Computed values

Calculations on In3Al5P6As2 in R3m with DFT-PBEsol yield a unit cell volume (hexagonal axes) of 1097 Å³ and a number of formula units Z of 3. Calculations on Zn2Pd2Ca in I4/mmm, No. 139 with DFT (r2SCAN) yield a unit cell volume of 183.1 Å³ and a number of formula units Z of 2. Calculations on Sn2Al2Y3 in Immm, No. 71 with DFT (r2SCAN) yield a unit cell volume of 355.5 Å³ and a number of formula units Z of 2. Calculations on CdRh3Lu2 in P-3m1, No. 164 with DFT (r2SCAN) yield a unit cell volume (Z = 1) of 105.4 Å³. With DFT (r2SCAN), we obtain for Pt2Mg3Y4 in P2/m, No. 10 a unit cell volume of 228.0 Å³ and a number of formula units Z of 1. Calculations on Zr4TlC2Bi3 in R-3m, No. 166 with DFT (r2SCAN) yield a unit cell volume (hexagonal axes, Z = 6) of 1362 Å³. With HISS, we obtain for WTiRuNi in Pmmm a unit cell volume (Z = 1) of 54.50 Å³. Calculations on Cu2SiS3 in Cmc21, No. 36 with vdW-DF yield a unit cell volume of 464.2 Å³ and a number of atoms in the cell of 24. With DFT-PBE, we obtain for tetragonal silicon disulfide a unit cell volume (12 atoms) of 278.2 Å³ and a volume per atom of 23.19 Å³. With DFT-PBEsol, we obtain for CaSrGe in P4/nmm, No. 129 a unit cell volume of 183.7 Å³ and a number of formula units Z of 2. Calculations on AlBNAs in P-6m2, No. 187 with PBE+D3(BJ) yield a unit cell volume of 65.18 Å³ and a number of atoms in the cell of 4. Calculations on YAu2 in I4/mmm with DFT (r2SCAN) yield a unit cell volume of 125.2 Å³ and a number of atoms in the cell of 6. With MACE-MPA-0 (machine-learned potential), we obtain for Zr2InGa in Cmmm a unit cell volume of 165.1 Å³, a number of formula units Z of 2 and a volume per atom of 20.63 Å³. Calculations on Al2W5Ti in P-4m2, No. 115 with SevenNet-0 (machine-learned potential) yield a unit cell volume (8 atoms) of 125.3 Å³. With PET-OMAD-S (machine-learned potential), we obtain for NbVCSi in R3m, No. 160 a unit cell volume (hexagonal axes, Z = 3) of 150.6 Å³ and a volume per atom of 12.55 Å³. With DFT-PBEsol, we obtain for BiIn2Cu3 in Amm2, No. 38 a unit cell volume (12 atoms) of 228.3 Å³. With DFT-PBE, we obtain for SnPbZn2Li4 in R-3m, No. 166 a unit cell volume (hexagonal axes, Z = 3) of 426.6 Å³ and a volume per atom of 17.78 Å³. Calculations on Sr2BaAs2 in P-3m1, No. 164 with r2SCAN0 yield a unit cell volume of 182.0 Å³ and a number of formula units Z of 1. With r2SCAN+rVV10, we obtain for La3GeN in Cmcm a unit cell volume (20 atoms) of 538.4 Å³ and a volume per atom of 26.92 Å³. Calculations on copper chromite in Fd-3m, No. 227 with DFT-PBEsol yield a unit cell volume of 560.0 Å³, a number of formula units Z of 8 and a volume per atom of 10.00 Å³. Calculations on Co7Er2B3 in P6/mmm, No. 191 with DFT-PBE yield a unit cell volume of 275.0 Å³ and a number of atoms in the cell of 24. With DFT-PBEsol, we obtain for BeIr4B3 in I4/mcm, No. 140 a unit cell volume (Z = 4) of 334.7 Å³. With optB86b-vdW, we obtain for Li2PdPt in R-3m a unit cell volume (hexagonal axes, Z = 3) of 164.4 Å³ and a volume per atom of 13.70 Å³. Calculations on LaAgF4 in P4/mmm, No. 123 with DFT-PBEsol yield a unit cell volume (6 atoms) of 93.50 Å³.